First-principles data

crystal & symmetry & theory & remark & result \\
\hline
Cr$_3$Ir$_{13}$ & Amm2, No. 38 & r²SCAN & doubtful & unit cell volume (Z = 2) 446.5 Å³; volume per atom 13.95 Å³ \\
CsCl-type ScAl & - & RPBE & - & conventional cell volume 39.66 Å³; number of formula units Z 1; volume per atom 19.83 Å³ \\
WMoS$_3$Se & Cm, No. 8 & GFN1-xTB (tight binding) & doubtful: it relaxed to a cell whose proportions differ from the given one's by over 8% & unit cell volume (12 atoms) 211.3 Å³ \\
lutetium hafnate pyrochlore & - & r²SCAN & - & unit cell volume (88 atoms) 1113 Å³ \\
Ba$_2$AuO$_4$ & I4/mmm, No. 139 & r²SCAN & - & unit-cell volume 229.4 Å³; number of atoms in the cell 14 \\
Zn3SnHg2S6 & P1 & PET-OMAD-S (machine-learned potential) & - & volume of the unit cell 275.3 Å³; number of formula units Z 1 \\
CsZnBiF6 & P312 & LDA & - & cell volume V 177.6 Å³; number of atoms in the cell 9; volume per atom 19.73 Å³ \\
Sc$_2$RuAl & Fm-3m, No. 225 & MS2 & - & cell volume V (Z = 4) 282.5 Å³ \\